{"compound": "amorphous In61Ga29Sn10 oxide", "method": "r²SCAN+rVV10", "remark": "a learned potential made the glass; this method failed its lab check; its conductivities tend to be low", "vibrational thermal conductivity at 600 K in the Allen–Feldman model [W/mK]": 0.863}
{"compound": "a-La0.59Al0.31Hf0.1O1.55", "method": "r²SCAN+rVV10", "remark": "a learned potential made the glass; this method failed its lab check; its conductivities tend to be low", "vibrational thermal conductivity at 600 K in the Allen–Feldman model [W/mK]": 0.816}
{"compound": "a-Si0.36Ca0.35Al0.29O1.505", "method": "r²SCAN+rVV10", "remark": "a learned potential made the glass; this method failed its lab check; its conductivities tend to be low", "vibrational thermal conductivity at 100 K in the Allen–Feldman model [W/mK]": 0.481, "vibrational thermal conductivity at 150 K in the Allen–Feldman model [W/mK]": 0.666, "vibrational thermal conductivity at 200 K in the Allen–Feldman model [W/mK]": 0.788, "vibrational thermal conductivity at 250 K in the Allen–Feldman model [W/mK]": 0.871, "vibrational thermal conductivity at 400 K in the Allen–Feldman model [W/mK]": 1.01, "vibrational thermal conductivity at 500 K in the Allen–Feldman model [W/mK]": 1.05}
{"compound": "a-Ta0.54Ti0.36Si0.1O2.27", "method": "r²SCAN+rVV10", "remark": "a learned potential made the glass; this method failed its lab check; its conductivities tend to be low", "vibrational thermal conductivity at 600 K in the Allen–Feldman model [W/mK]": 0.938}
{"compound": "a-Si0.61Al0.3Ge0.09O1.85", "method": "r²SCAN+rVV10", "remark": "a learned potential made the glass; this method failed its lab check; its conductivities tend to be low", "vibrational thermal conductivity at 100 K in the Allen–Feldman model [W/mK]": 0.433, "vibrational thermal conductivity at 150 K in the Allen–Feldman model [W/mK]": 0.607, "vibrational thermal conductivity at 200 K in the Allen–Feldman model [W/mK]": 0.727, "vibrational thermal conductivity at 250 K in the Allen–Feldman model [W/mK]": 0.814, "vibrational thermal conductivity at 400 K in the Allen–Feldman model [W/mK]": 0.967, "vibrational thermal conductivity at 500 K in the Allen–Feldman model [W/mK]": 1.02}